Simulation summary

Calculations on NiAs-type MgTe (P63/mmc) with r²SCAN+rVV10 yield a rms displacement at 298 K (Mg, c) of 0.114 Å, a rms displacement at 298 K (Mg, perpendicular to c) of 0.127 Å, a rms displacement at 298 K (Te, c) of 0.103 Å and a rms displacement at 298 K (Te, perpendicular to c) of 0.096 Å.